Compound	Symmetry	Case	Method	Remark	Result
Zr₅Si₂Bi₂	Cmce	-	DFT-r2SCAN	-	reflectivity at 450 nm 41 %; reflectivity at 550 nm 45 %; reflectivity at 633 nm 47 %; reflectivity at 650 nm 48 %
Sc3TaFe8	R3m	-	DFT-r2SCAN	-	site-projected magnetic moment of Ta -0.94 Bohr magnetons
MgMnSbO6	P-31c	at 600 K	r²SCAN+U	metallic, and in good metals electrons carry most of the heat; the lattice part leaves out scattering by electrons, so may be too high	phonon thermal conductivity (κph) 2.7 W/m·K; isotopically pure lattice thermal conductivity 2.7 W/m·K; phonon thermal conductivity for a grain size of 100 nm 2.3 W/m·K; lattice component of thermal diffusivity 0.76 mm²/s; isochoric heat capacity Cv 3.55 MJ/(m³ K); mode-heat-capacity-weighted average anharmonic linewidth as a percentage of frequency 4.7
NbSe₂Cl₂	P1̄	-	r²SCAN+rVV10	-	hull distance 0.0 meV per atom; crystal binding energy relative to isolated atoms 4.13 eV/atom; crystal density 4.49 g cm⁻³
Ti₂TeSe₆	C2/m	free holes	HSE06+SOC	-	S (900 K, doping 1e+18 cm⁻³) 60 uV/K; S (900 K, doping 1e+19 cm⁻³) 132 uV/K; S (900 K, doping 1e+20 cm⁻³) 199 uV/K; S (900 K, doping 1e+21 cm⁻³) 84 uV/K
YScN2	R-3m	-	DFT-r2SCAN	-	C11 371 GPa; C12 98.1 GPa; C13 88.3 GPa; C33 392 GPa; C44 139 GPa; C14 -11.3 GPa
La₃Ge₂Cl	Immm	-	DFT-r2SCAN	-	σ_abs/V for a small spherical nanoparticle in water at λ = 400–700 nm 15 μm²/μm³; σ_abs/V for a small spherical nanoparticle in water at λ = 700–1350 nm 7.7 μm²/μm³
PtCu3	Pm-3m	-	DFT-PBEsol	-	mean density of states in a window of roughly ±0.2 eV centred on EF 0.497 states/eV per atom; average band velocity magnitude at EF 5.492 10⁵ m/s; free-carrier plasma energy averaged over all directions 6.623 eV; directionally averaged resistivity–mean free path product 8.526 10⁻¹⁶ Ω m²
Ca₂Fe₂O₅ (dicalcium ferrite)	Pbam	-	r²SCAN+U	-	bulk elastic modulus 129 GPa
Nb₂W₃Mo₂	C2/m	-	DFT-r2SCAN	-	CIELAB lightness L* 80; CIE a* 2; CIE 1976 b* coordinate 0.00; CIELAB chroma 2
Zn₂Ga₂O₅	I4/mmm	-	DFT-r2SCAN	-	calculated band-gap energy 1.06 eV
Ac3InO6	Cmc21	-	DFT-r2SCAN	-	Ac 5f orbital occupancy per atom 0.4; VBM-referenced center of mass of the occupied Ac 5f partial DOS -1.20 eV; O 2p orbital occupancy per atom 4.8; VBM-referenced center of mass of the occupied O 2p partial DOS -1.21 eV
Sr₂ScRhO₅	Cmc2₁	-	DFT-r2SCAN	-	hole eff. mass (a direction) 2.1 mₑ; b-axis hole effective mass 18 mₑ; hole effective mass along the c axis 34 mₑ
LuTi₂Ga₄	I4/mmm	-	DFT-r2SCAN	-	electric field gradient (EFG) Vzz at lutetium nuclei 18.2 ×10²¹ V/m²; (Vxx − Vyy)/Vzz at the Lu site 0.00; abs(CQ) for Lu 1532 MHz; highest ν_NQR(Lu) 328 MHz; electric field gradient (EFG) Vzz at titanium nuclei -2.60 ×10²¹ V/m²; (Vxx − Vyy)/Vzz at the Ti site 0.00
WCrB2	I41md	-	DFT-r2SCAN	-	mean Bader charge on tungsten atoms 0.79 e; mean Bader charge on chromium atoms 0.88 e; mean Bader charge on boron atoms -0.84 e
YbMn₂Ge₂	I4/mmm	-	DFT-r2SCAN	-	real part of the dielectric function at 633 nm 17; imaginary relative permittivity (2nk) at 633 nm 17
NaGaSe₂	P3̄m1	-	DFT-r2SCAN	-	hole effective mass (harmonic mean over directions) 0.467 mₑ
PdSn2	Fm-3m	+1.5% uniaxial strain along [001]	PET-OMAD-S (machine-learned potential)	-	frequency of the lowest Γ-point optical mode (negative values denote imaginary frequencies) 121.5 cm-1
Mg2TiAu3	P4/mmm	(101) surface, 6.0 Å film	DFT-r2SCAN	-	maximum spin magnetic moment on a single atom 0.986 Bohr magnetons
Hf₆CrAl₂	P6̄2m	-	DFT-r2SCAN	-	electric field gradient (EFG) Vzz at chromium nuclei 4.96 ×10²¹ V/m²; (Vxx − Vyy)/Vzz at the Cr site 0.07; abs(CQ) for Cr 18.0 MHz; highest ν_NQR(Cr) 9.01 MHz; electric field gradient (EFG) Vzz at aluminum nuclei 3.15 ×10²¹ V/m²; (Vxx − Vyy)/Vzz at the Al site 0.01
Sc₃Pt₄Zn	P4/mmm	-	DFT-r2SCAN	-	spectral width of the hyperbolic regime 0.00 eV; mean interband ε″ (800–2500 nm) 24
NaLi₂CeSb₂	P3̄m1	-	r²SCAN shifted to the HSE06 gap	-	calculated absorption onset relative to the band gap 0.66 eV; photon energy at which the direct absorption coefficient reaches 10 μm⁻¹ 1.49 eV; absorption coefficient at 589 nm from direct transitions 34 per μm; ideal solar cell efficiency η (thickness L = 0.5 μm, direct absorption) 13.9 %
SrScPd2Al4	Amm2	-	DFT-r2SCAN	-	unscreened free-carrier plasma energy ħω_p 3.74 eV; lowest principal unscreened plasma frequency 3.35 eV; first (lowest) plasmon energy 13.85 eV; plasmonic figure of merit −ε′/ε″ at 633 nm 0.07; αs (opaque sample) 41 %; daylight transmittance of a 10 nm film 25 %
Ti₈PbGe₃	Imm2	-	PET-MAD-S 1.6 (machine-learned potential)	-	frequency of the lowest Γ-point optical mode (negative values denote imaginary frequencies) 80.24 cm-1